orthorhombic La2Ti2O7 (space group Cmc2_1); r²SCAN (remark: has imaginary modes; without LO-TO splitting); highest phonon wavenumber at q = 0 (without LO–TO splitting): 815 cm-1
KTlCu4Nb2S8 (space group Pm), -2% biaxial strain in the (100) plane; r²SCAN (remark: without LO-TO splitting); highest phonon wavenumber at q = 0 (without LO–TO splitting): 449 cm-1
Al2TaC2 (space group C2/c); HSE06 (remark: without LO-TO splitting); highest phonon wavenumber at q = 0 (without LO–TO splitting): 787 cm-1
PuRh3 (space group Pm-3m), under biaxial strain of +3.6% in the (111) plane, other dimensions fixed; PET-OMat-S (machine-learned potential) (remark: without LO-TO splitting); highest phonon wavenumber at q = 0 (without LO–TO splitting): 144 cm-1
LaAg6Si2 (space group P4/mmm); GGA-PBEsol (remark: without LO-TO splitting); highest phonon wavenumber at q = 0 (without LO–TO splitting): 412 cm-1
MgCd7O8 (space group P3m1); r²SCAN (remark: without LO-TO splitting); highest phonon wavenumber at q = 0 (without LO–TO splitting): 513 cm-1
Ti5In (space group P-62m), under biaxial strain of +1% in the (0001) plane, other dimensions fixed; r²SCAN (remark: without LO-TO splitting); highest phonon wavenumber at q = 0 (without LO–TO splitting): 249 cm-1
Ba2GeO4 (space group I4/mmm), in the Ba2SnO4 lattice; GGA-PBEsol (remark: without LO-TO splitting); highest phonon wavenumber at q = 0 (without LO–TO splitting): 517 cm-1
Zr6PtSb2 (space group P-62m); GGA-PBEsol (remark: without LO-TO splitting); highest phonon wavenumber at q = 0 (without LO–TO splitting): 225 cm-1
Sr2ZrVO6 (space group P-1); r2SCAN+U (remark: without LO-TO splitting); highest phonon wavenumber at q = 0 (without LO–TO splitting): 819 cm-1
Zr2FeZn (space group P4/mmm); HSE06 (remark: doubtful: the run may have ended in a false, metastable or unconverged electronic or spin state; without LO-TO splitting); highest phonon wavenumber at q = 0 (without LO–TO splitting): 186 cm-1
Pd3TeS2Se3 (space group P3m1); rVV10 (remark: without LO-TO splitting); highest phonon wavenumber at q = 0 (without LO–TO splitting): 266 cm-1
Zr2CrAu (space group Fm-3m), on the lattice of Zr2MoAu; r²SCAN (remark: without LO-TO splitting); highest phonon wavenumber at q = 0 (without LO–TO splitting): 160 cm-1
B4N2AsP (space group Pm), at 1.5 GPa; GFN1-xTB (tight binding) (remark: without LO-TO splitting); highest phonon wavenumber at q = 0 (without LO–TO splitting): 976 cm-1
Ti2Pt2Ni2InAl (space group P-4m2); MACE-MPA-0 (machine-learned potential) (remark: without LO-TO splitting); highest phonon wavenumber at q = 0 (without LO–TO splitting): 316 cm-1
LaAuGa (space group P63/mmc); SevenNet-l3i5 (machine-learned potential) (remark: without LO-TO splitting); highest phonon wavenumber at q = 0 (without LO–TO splitting): 150 cm-1